Computed values

We ran r2SCAN+U on Fr2LiCeF6 (Fm-3m) and found that its density is 6.30 g/cm³ and its energy above competing phases is 42 meV/atom.
We ran DFT (r2SCAN) on SrAcVTcO6 (P21/m) and found that its density is 7.46 g/cm³ and its cohesive energy is 6.20 eV/atom.
When Na2CdIrO4 (sodium cadmium iridium oxide) (C2/m, #12) is calculated with DFT (r2SCAN), the density is 7.24 g/cm³, the energy above competing phases is 23 meV/atom and the cohesive energy is 4.03 eV/atom.
Experimentally, GaSe (hexagonal, P63/mmc) has a density of 5.03 g/cm³. When gallium monoselenide (C2/m, #12) is calculated with r2SCAN+rVV10, the density is 4.94 g/cm³ and the cohesive energy is 3.47 eV/atom.
When (PH3S)(PH3Se) (P-1, #2) is calculated with r2SCAN+D4, the density is 1.94 g/cm³ and the energy above competing phases is 31 meV/atom.
We ran DFT (r2SCAN) on CuTaMoO6 (copper tantalum molybdenum oxide) (R3, #146) and found that its density is 6.78 g/cm³, its energy above competing phases is 77 meV/atom and its cohesive energy is 5.98 eV/atom.
We ran r2SCANh on CoCrN2 (cobalt chromium nitride) (I-42d, #122) and found that its density is 5.44 g/cm³.
When RuIr2B2 (ruthenium iridium boride) (P63/mmc, #194) is calculated with DFT (r2SCAN), the density is 15.07 g/cm³, the cohesive energy is 6.81 eV/atom and the states at Fermi level is 0.57 per eV per atom.
We ran DFT-PBE on the Y-Cu-Be compound Y2Cu5Be12 (R3m, #160) and found that its density is 4.70 g/cm³, its energy above competing phases is 41 meV/atom, its cohesive energy is 3.88 eV/atom and its states at Fermi level is 0.39 per eV per atom.
We ran r2SCAN+U+rVV10 on SrMn2O4 (strontium manganese oxide) (I41/a, #88) and found that its density is 4.99 g/cm³.
We ran DFT-PBEsol on the Pt-Ag compound PtAg (P4/mmm, #123) and found that its density is 16.00 g/cm³, its mean distance to the nearest neighbour is 2.752 Å, its lattice constant a is 2.752 Å, its lattice constant c is 4.150 Å and its mean distance from the Ag site to its 12 nearest neighbours is 2.814 Å.
We ran r2SCAN+U on NaMn2F6 (sodium manganese fluoride) (R3, #146) and found that its density is 3.54 g/cm³ and its energy above competing phases is 60 meV/atom.